Computed values

amorphous InGaZnO4, Sn on Zn's site
functional: HSE06
remark: this method failed its lab check; a learned potential made the glass; often metastable
standard deviation of the thermodynamic transition level ε(+2/0) with respect to the VBM, over sites: 0.14 eV

amorphous Si36.36O45.45N18.18, Mo substitutional on Si (Mo_Si)
functional: HSE06
remark: this method failed its lab check in oxides; a learned potential made the glass; HSE06 spreads holes too much in silica
standard deviation of the thermodynamic transition level ε(+1/0) with respect to the VBM, over sites: 0.47 eV
standard deviation of the thermodynamic transition level ε(0/-1) with respect to the VBM, over sites: 0.28 eV

amorphous Nb28.57O71.43, interstitial Ni (Ni_i)
functional: HSE06
remark: this method failed its lab check; a learned potential made the glass; the carrier often lies away from the defect
standard deviation of the thermodynamic transition level ε(+1/0) with respect to the VBM, over sites: 0.15 eV

amorphous Si40N40O20, interstitial Au (Au_i)
functional: HSE06
remark: this method failed its lab check in oxides; a learned potential made the glass; often metastable; the carrier often lies away from the defect
standard deviation of the thermodynamic transition level ε(+2/+1) with respect to the VBM, over sites: 0.46 eV

amorphous Hf33.33O66.67, Lu substitutional on Hf (Lu_Hf)
functional: HSE06
remark: this method failed its lab check; a learned potential made the glass
standard deviation of the thermodynamic transition level ε(0/-1) with respect to the VBM, over sites: 0.23 eV

amorphous La18.18Hf18.18O63.64, N substitutional on O (N_O)
functional: HSE06
remark: this method failed its lab check; a learned potential made the glass
standard deviation of the thermodynamic transition level ε(+1/0) with respect to the VBM, over sites: 0.21 eV
standard deviation of the thermodynamic transition level ε(0/-1) with respect to the VBM, over sites: 0.42 eV
standard deviation of the thermodynamic transition level ε(+1/-1) with respect to the VBM, over sites: 0.17 eV

amorphous Ga40O60, holes trapped by the film itself
functional: HSE06
remark: this method failed its lab check; a learned potential made the glass
standard deviation of the thermodynamic transition level ε(+2/+1) with respect to the VBM, over sites: 0.31 eV
standard deviation of the thermodynamic transition level ε(+1/0) with respect to the VBM, over sites: 0.19 eV
standard deviation of the thermodynamic transition level ε(+2/0) with respect to the VBM, over sites: 0.16 eV

amorphous La18.18Si18.18O63.64, Ba substitutional on La (Ba_La)
functional: HSE06
remark: this method failed its lab check; a learned potential made the glass
standard deviation of the thermodynamic transition level ε(0/-1) with respect to the VBM, over sites: 0.31 eV

amorphous Ta28.57O71.43, interstitial C (C_i)
functional: HSE06
remark: this method failed its lab check; a learned potential made the glass
standard deviation of the thermodynamic transition level ε(-1/-4) with respect to the VBM, over sites: 0.26 eV
standard deviation of the thermodynamic transition level ε(+2/-2) with respect to the VBM, over sites: 0.13 eV
standard deviation of the thermodynamic transition level ε(+2/-4) with respect to the VBM, over sites: 0.10 eV

amorphous Na22.22Si22.22O55.56, Ti substitutional on Si (Ti_Si)
functional: HSE06
remark: this method failed its lab check; a learned potential made the glass; HSE06 spreads holes too much in silica; the carrier often lies away from the defect
standard deviation of the thermodynamic transition level ε(+1/0) with respect to the VBM, over sites: 0.23 eV

amorphous LaAlO3, H on O's site
functional: HSE06
remark: this method failed its lab check; a learned potential made the glass; the carrier often lies away from the defect
standard deviation of the thermodynamic transition level ε(+1/0) with respect to the VBM, over sites: 0.18 eV
standard deviation of the thermodynamic transition level ε(0/-1) with respect to the VBM, over sites: 0.43 eV
standard deviation of the thermodynamic transition level ε(+1/-1) with respect to the VBM, over sites: 0.18 eV

amorphous Mg14.29Al28.57O57.14, O self-interstitial (O_i)
functional: HSE06
remark: this method failed its lab check; a learned potential made the glass
standard deviation of the thermodynamic transition level ε(+1/0) with respect to the VBM, over sites: 0.42 eV
standard deviation of the thermodynamic transition level ε(0/-1) with respect to the VBM, over sites: 0.56 eV
standard deviation of the thermodynamic transition level ε(-1/-2) with respect to the VBM, over sites: 0.31 eV
standard deviation of the thermodynamic transition level ε(0/-2) with respect to the VBM, over sites: 0.40 eV

amorphous Sn33.33O66.67, Mo substitutional on Sn (Mo_Sn)
functional: HSE06
remark: this method failed its lab check; a learned potential made the glass; often metastable
standard deviation of the thermodynamic transition level ε(+1/0) with respect to the VBM, over sites: 0.32 eV

amorphous Sr20Ti20O60, O self-interstitial (O_i)
functional: HSE06
remark: this method failed its lab check; a learned potential made the glass
standard deviation of the thermodynamic transition level ε(+1/0) with respect to the VBM, over sites: 0.31 eV
standard deviation of the thermodynamic transition level ε(0/-1) with respect to the VBM, over sites: 0.29 eV
standard deviation of the thermodynamic transition level ε(-1/-2) with respect to the VBM, over sites: 0.29 eV
standard deviation of the thermodynamic transition level ε(0/-2) with respect to the VBM, over sites: 0.25 eV